{"compound": "F6 Fe1 Tl2 V1", "space_group": "I4/mmm, tetragonal", "method": "r²SCAN+U", "formation enthalpy [eV/atom]": -2.46}
{"compound": "Hf1 Zr2", "space_group": "Cmcm, orthorhombic", "method": "GAM", "remark": "doubtful: it includes the strain energy of another functional's geometry", "formation enthalpy [eV/atom]": 0.00}
{"compound": "Hg3 Mg1 Te5 Zn1", "space_group": "R3m, rhombohedral", "system": "+2.4% [112̄0] uniaxial strain, lateral dimensions fixed", "method": "MACE-MPA-0 (machine-learned potential)", "softest optical mode frequency at q = 0 (negative if unstable) [cm⁻¹]": 19.57}
{"compound": "amorphous HfAl2O5", "system": "interstitial Co", "method": "HSE06", "remark": "this method missed its lab check; a learned potential made the glass; only 2 of 6 sites gave a value", "standard deviation of the site distribution of vertical levels for the +1 to 0 transition, referenced to the valence band top [eV]": 0.09}